r²SCAN gives the XPS P 2p signal of NASICON CuTi2P3O12 (reference: CoP, in space group 62) a binding energy from the valence band top of 133.23 eV, a binding energy shift of 3.73 eV, an initial state part of the shift of 1.51 eV and a screening part of the shift of 2.23 eV.